compound  space group  system  functional  remark  result
Ba2Pd3Ga2  C2/m  -  DFT-r2SCAN  -  unscreened plasma energy of the conduction electrons 3.25 eV; smallest principal Drude plasma energy ħω_p 1.89 eV; lowest-energy plasmon 8.61 eV; −ε_1/ε_2 at 633 nm 0.20; solar absorptivity of the opaque material 45 %; daylight transmission at 10 nm thickness 40 %
YSc2IrO8  Cmmm  -  DFT-HSE06  -  largest magnitude of the magnetisation integrated over one Ir-centred atomic sphere 0.87 Bohr magnetons; largest magnitude of the magnetisation integrated over one O-centred atomic sphere 0.23 Bohr magnetons
crystalline TiWN2 on amorphous HfO2  -  -  DFT-r2SCAN  a learned potential made the glass; this method failed its lab check  effective work function of the metal on the dielectric 3.780 eV
In2S3  Imm2  -  r²SCAN + SOC  -  thermopower S (undoped, T = 900 K) -487 μV/K
Ca8Bi5P  I-4  -  r²SCAN+rVV10  -  K_0 40 GPa
Li4IrCu  I422  -  LAK  doubtful: it includes the strain energy of another functional's geometry  heat of formation -0.05 eV atom⁻¹
Ge3As2Te6  R3m  -  DFT-HSE06  -  theoretical smallest direct gap 0.15 eV
Pd6Al2B  Fm-3m  -  DFT-r2SCAN  -  L* (CIELAB colour) 84; a* value 0.00; b* value 6; metric chroma C*_ab 6
A15 Nb3Pt  -  -  DFT-r2SCAN  -  heat of formation -0.46 eV atom⁻¹
InSiS3  P-31m  -  r²SCAN+rVV10  -  r2SCAN-BTE phonon thermal conductivity at 300 K, maximised over all directions 6.88 W/(m K)
CoInCr4Se8  F-43m  -  DFT-r2SCAN  -  magnetization 0.38 T
Y12Zn6Sn  Im-3  -  DFT-r2SCAN  -  average atomic basin volume of yttrium from Bader analysis 22.0 Å^3; average atomic basin volume of zinc from Bader analysis 29.9 Å^3; average atomic basin volume of tin from Bader analysis 50.5 Å^3
LiYGa4  P-6m2  free carriers (electrons)  HSE06 + SOC  -  Seebeck coefficient (1e+18 cm⁻³ doping, 300 K) -14 μV/K; Seebeck coefficient (1e+19 cm⁻³ doping, 300 K) -14 μV/K; Seebeck coefficient (1e+20 cm⁻³ doping, 300 K) -15 μV/K; Seebeck coefficient (1e+21 cm⁻³ doping, 300 K) -27 μV/K
MgCoSnF6  P312  -  r²SCAN+U  -  K_0 76 GPa
La3BeAlS7  P6_3  point defect V_Be  DFT-HSE06  further charges may be stable  ε(4+/2+) − E_v 0.58 eV; E_c − ε(4+/2+) 2.43 eV; ε(2+/0) − E_v 0.93 eV; E_c − ε(2+/0) 2.08 eV; ε(0/2−) − E_v 1.27 eV; E_c − ε(0/2−) 1.74 eV
ZrMnFe  P3m1  -  PBEsol+DMFT at 600 K with a fixed double counting  -  magnetic-ion contribution to the states at the poorer edge of the DMFT gap (0 if there is no gap or a wide band sets it) 0.00 %